r2SCAN run on Si6B7P7H36 (R3) finished: unit cell volume (hexagonal axes, Z = 3) = 7427 Å³
r²SCAN+U run on ordered Mg0.75Zn0.25FeP4O12 (P2) finished: cell volume (72 atoms) = 863.3 Å³, volume per atom = 11.99 Å³
HSE06 run on BeIrB (Pnma) finished: cell volume (12 atoms) = 118.3 Å³
r2SCAN run on Al3Cd4CuBa2 (P-4m2) finished: unit cell volume (10 atoms) = 253.6 Å³, volume per atom = 25.36 Å³
MACE-MPA-0 (machine-learned potential) run on AlInNSb (P222_1) finished: unit cell volume = 167.4 Å³, number of formula units Z = 2, volume per atom = 20.92 Å³
r2SCAN run on Be6MgC2N2 (I4/mmm) finished: cell volume V = 161.3 Å³, number of formula units Z = 2, volume per atom = 7.330 Å³
r2SCAN run on AuNb6Ta5 (Immm) finished: volume of the conventional unit cell (Z = 2) = 429.8 Å³, volume per atom = 17.91 Å³
PBEsol run on AuAgCa2As2 (Amm2) finished: conventional cell volume (48 atoms) = 1044 Å³, volume per atom = 21.76 Å³
PBEsol run on PdCa3Ba (I4mm) finished: unit cell volume (Z = 2) = 377.7 Å³, volume per atom = 37.77 Å³
r²SCAN+U run on scheelite-type SrMoO4 (I41/a) finished: unit-cell volume = 350.9 Å³, number of atoms in the cell = 24
HSE06 run on Mg5S4Te (I-4m2) finished: cell volume V = 492.3 Å³, number of formula units Z = 2
r2SCAN run on Mn2NdGe2 (I4/mmm) finished: unit cell volume = 190.1 Å³, number of formula units Z = 2
r2SCAN run on FeTiTe (F-43m) finished: conventional cell volume (12 atoms) = 199.6 Å³
PBEsol run on antifluorite Li2Te (Fm-3m) finished: cell volume V (Z = 4) = 268.1 Å³
r²SCAN+D3(BJ) run on C30H12S4 (P-1) finished: unit cell volume (Z = 2) = 1028 Å³, volume per atom = 11.17 Å³
r2SCAN run on antifluorite Mg2C finished: conventional cell volume = 159.4 Å³, number of atoms in the cell = 12, volume per atom = 13.28 Å³